First-principles data

Mg2NbO3 (C2/m, #12); GGA-PBEsol (remark: doubtful: it relaxed to a cell whose proportions differ from the given one's by over 8%); conventional cell volume: 118.7 Å³; number of atoms in the cell: 12
ScVTe2 (P-3m1, #164); r2SCAN+rVV10; unit-cell volume (4 atoms): 95.96 Å³
Sr3Al2N4 (Pnna, #52); HSE; unit cell volume (36 atoms): 561.2 Å³
InGa3O6 (R3); r²SCAN; unit-cell volume (hexagonal axes): 310.4 Å³; number of formula units Z: 3
face-centered cubic Ti; PET-OMAD-S (machine-learned potential); conventional cell volume: 66.67 Å³; number of atoms in the cell: 4; volume per atom: 16.67 Å³
Ca2ZnSi3 (P6/mmm); r²SCAN; unit cell volume: 248.8 Å³; number of formula units Z: 2; volume per atom: 20.73 Å³
HgAl4Sb4Te (Cm, #8); SevenNet-l3i5 (machine-learned potential); unit cell volume (20 atoms): 627.9 Å³
AsI3 (R-3, #148); r²SCAN; unit cell volume (hexagonal axes, Z = 6): 1026 Å³
BaSrCa2P2O (I4mm, #107); r²SCAN; cell volume (Z = 2): 345.5 Å³
BeSe (P4/nmm, #129); rev-vdW-DF2; unit cell volume (Z = 2): 73.84 Å³
Ag3TlGa2Se6 (C2/m, #12); BEEF-vdW; conventional cell volume: 551.7 Å³; number of formula units Z: 2
YCu2Si2 (I4/mmm, #139); LDA; cell volume (Z = 2): 149.2 Å³; volume per atom: 14.92 Å³
KGaF3 (P-31m, #162); r²SCAN; volume of the conventional unit cell (Z = 2): 216.5 Å³; volume per atom: 21.65 Å³
Mn6InSnC2 (P4/mmm, #123); LDA; unit cell volume: 111.9 Å³; number of formula units Z: 1
Tl2Se3 (C2/c, #15); r²SCAN; volume of the conventional unit cell: 577.0 Å³; number of atoms in the cell: 20
CrFe5Zn2 (I4/mmm, #139); GGA-PBEsol (remark: doubtful); volume of the unit cell: 178.0 Å³; number of atoms in the cell: 16
CdPb3Se3Te (R3m); GGA-PBEsol; unit cell volume (hexagonal axes, 24 atoms): 738.8 Å³
TaV2Si (I-42m, #121); r²SCAN; unit-cell volume (Z = 8): 462.7 Å³
BaAgCuSiTe4 (I-4); HSE06+D3; unit-cell volume (Z = 2): 461.1 Å³; volume per atom: 28.82 Å³
BaCoO2 (P3_121, #152); r2SCAN+U; volume of the unit cell (12 atoms): 202.0 Å³
K3SbS4 (Cmc2_1, #36); GGA-PBE; unit cell volume (32 atoms): 985.0 Å³
LaTi2Ir3 (P4/mmm, #123); HSE; unit cell volume (Z = 1): 102.2 Å³
TiH2 (P4_2/mnm, #136); rev-vdW-DF2; unit cell volume (Z = 2): 48.48 Å³
Cr3Si-type Mo3Os; r²SCAN; cell volume V (Z = 2): 122.7 Å³; volume per atom: 15.34 Å³